DFT results

Q: What does r²SCAN+rVV10 give for orthorhombic CsLaHgTe3 (Cmcm)?
A: The density is 6.09 g/cm³, the energy above competing phases is -32 meV/atom and the cohesive energy is 3.47 eV/atom.

Task: estimate the r²SCAN shifted to the HSE06 gap result for tetragonal KYC8O8 (P4/mcc).
Answer: onset of direct absorption at 1 per μm 4.01 eV, calculated onset above band gap 0.30 eV, onset of direct absorption at 10 per μm 4.80 eV, direct absorption at 589 nm 0.00 per μm and efficiency of an ideal solar cell 0.5 μm thick by direct absorption 0.0 %

Task: estimate the r2SCAN meta-GGA result for orthorhombic Sr3MgCu3 (Cmcm).
Answer: field gradient Vzz (Mg) 1.05 ×10²¹ V/m², field gradient's asymmetry (Mg) 0.23, quadrupole coupling size (Mg) 5.06 MHz and highest NQR line (Mg) 1.50 MHz

Task: estimate the r2SCAN meta-GGA result for monoclinic SrAgF4 (C2/m).
Answer: isochoric specific heat at 298 K 0.493 J/(g K)

Q: What does HSE06 hybrid DFT give for Fr2NaCeF6 (Fm-3m)?
A: The calculated band gap is 4.11 eV.

Task: estimate the r2SCAN meta-GGA result for the XPS Au 4f signal of A15 V3Au (reference: gold, in space group 225).
Answer: binding energy from the Fermi level 85.14 eV, binding energy shift 1.14 eV, initial state part of the shift 1.48 eV and screening part of the shift -0.34 eV

Q: What does r2SCAN meta-GGA give for orthorhombic CaAgIn2 (Cmcm)?
A: The resistivity times mean free path along worst axis is 28.8 ×10⁻¹⁶ Ω m².

Q: What does r²SCAN+rVV10 give for orthorhombic AgZn2AlO4 (Pmn21)?
A: The formation energy is -1.86 eV/atom.

Task: estimate the r2SCAN meta-GGA result for BaSrNF (R3m) (at 300 K).
Answer: median speed (heat carriers along the worst direction) 1.9 km/s and median lifetime (heat carriers along the worst direction) 6.4 ps

Task: estimate the HSE06 hybrid DFT result for orthorhombic Hf3GaC (Cmcm) (remark: doubtful: it includes the strain energy of another functional's geometry).
Answer: formation energy -0.77 eV/atom

Task: estimate the r2SCAN meta-GGA result for ScZrPd2 (Cmcm).
Answer: unscreened plasma energy of free electrons 3.78 eV, least unscreened plasma energy over polarisations 2.90 eV, lowest plasmon 11.68 eV, plasmonic quality −ε1/ε2 at 633 nm 0.47, sunlight absorbed by an opaque piece 42 % and daylight through a 10 nm film 42 %

Q: What does r²SCAN with spin–orbit coupling give for holes in Zr2Pd2InSb (I-42d) (remark: The undoped crystal's own electrons and holes change the coefficient by 10 μV/K or more up to 10¹⁹ per cm³ at 600 K and up to 10²⁰ at 900 K, and the second set's often at heavier doping and lower temperature too. Those values, of which some even have their sign reversed, hang on the gap, and on giving electrons and holes the same relaxation time. HSE06 gives these bands a gap of 0.63 eV)?
A: The highest power factor over relaxation time (300 K) is 15 ×10¹⁰ W/(m K² s), the highest power factor over relaxation time (600 K) is 36 ×10¹⁰ W/(m K² s) and the highest power factor over relaxation time (900 K) is 49 ×10¹⁰ W/(m K² s).